## Na2NiO3 in C2/m, temperature: 300
r²SCAN+U results
lattice thermal conductivity in its best direction at 300 K by the Boltzmann equation in r2SCAN+U: 12.33 W/(m K)
mean lattice thermal conductivity with one isotope of each element at 300 K by the Boltzmann equation in r2SCAN+U: 9.62 W/(m K)
share of the heat-carrying phonons' scattering that is by four-phonon collisions at 300 K by the Boltzmann equation in r2SCAN+U: 18 %
free path beyond which half of the heat is carried at 300 K by the Boltzmann equation in r2SCAN+U: 22.3 nm